Computed values

| compound | space group | case | theory | remark | result |
|---|---|---|---|---|---|
| Sr2AuGa3Ge4 | P-4m2 | - | r²SCAN | - | DOS(EF) (with SOC) 0.24 per eV per atom |
| Nb3WSe8 | Cm | free-standing 2D crystal, thickness of 2 layers | r2SCAN+D3(BJ) | - | vacuum work function 5.62 eV |
| GaSe monolayer in contact with Co (10-10) | - | - | r2SCAN+rVV10 with HSE06 band edges | this method failed a lab check: a barrier's change between two contacts, against spectra | barrier height ΦBn 0.759 eV; barrier height ΦBp 2.23 eV |
| Mg6PtIn2 | P-62m | - | r²SCAN | - | shear modulus G 24.2 GPa; Young modulus 62.4 GPa; ν 0.29; D_calc 4.98 g/cm³; incompressibility K 47.8 GPa; universal anisotropy index A^U 0.68 |
| Sc2Ti3Sn4 | P2_1/c | - | r²SCAN | - | mean Bader charge on scandium atoms 1.47 e; mean Bader charge on titanium atoms 1.11 e; mean Bader charge on tin atoms -1.56 e |
| Ca2(BO3)Cl | P2_1/c | hole-type charge carriers | r2SCAN with spin–orbit coupling | The holes are so heavy that they may hop rather than move in bands, which the calculation assumes | thermoelectric power at 600 K and a carrier density of 1e+18 cm⁻³ 775 μV/K; thermoelectric power at 600 K and a carrier density of 1e+19 cm⁻³ 576 μV/K; thermoelectric power at 600 K and a carrier density of 1e+20 cm⁻³ 378 μV/K; thermoelectric power at 600 K and a carrier density of 1e+21 cm⁻³ 179 μV/K |
| zinc-blende CdTe | F-43m | O_{Te} defect, in the growth limit that most favours this defect | r2SCAN+rVV10 with HSE06 band edges | - | formation energy (EF = Eg/2) 1.20 eV |
| FeNb2O6 | C2/m | (001) surface, 6.0 Å film | LDA+U | - | net magnetic moment μ 0.44 μB/atom |
| In3GaO6 | R-3 | Ga_{i} defect | r2SCAN with HSE06 band edges | further charges may be stable | trap level Et − Ev (+3/+2) 2.79 eV; trap depth Ec − Et (+3/+2) 0.21 eV; trap level Et − Ev (+2/+1) 2.90 eV; trap depth Ec − Et (+2/+1) 0.09 eV; trap level Et − Ev (+1/0) 2.97 eV; trap depth Ec − Et (+1/0) 0.02 eV |
| NiAl2O4 | P4_122 | (110) surface plane, outermost layer Al, subsurface 2 O | r2SCAN+U | - | surface relaxation Δz of the outer Al atoms (relative to the slab center, outward positive) -1.17 Å |
| Ca4ZrTi3Ge4O20 | P-1 | - | r²SCAN | - | electron band mass 1.90 m_0 |
| Cu2InBSe4 | I-4 | Va_{Cu} defect, 2c (0, 0.5, 0.25) | DD-RSH-CAM | - | trap level Et − Ev (0/-1) 0.09 eV; trap depth Ec − Et (0/-1) 2.03 eV |
| amorphous Si60Al40 oxynitride with 11% N | - | - | r2SCAN+rVV10 | a learned potential made the glass; this method failed its lab check; its conductivities tend to be low | kAF (T = 600 K) 1.27 W/(m K) |
| Co(C2H8N2)(C2O4) | P-1 | - | r2SCAN+rVV10 | - | hole effective mass mh* at 4° to the [1−11] axis 19 m_0; hole effective mass mh* at 24° to the [111] axis 40 m_0 |
| LuNiSn4 | Cmmm | (130) surface plane, outermost layer a half layer of Sn, subsurface Sn and Sn | r²SCAN | - | vacuum work function 4.39 eV |
| Ba3P6N8O6 | P-3 | - | LDA | doubtful: it includes the strain energy of another functional's geometry | E_f -1.97 eV atom⁻¹ |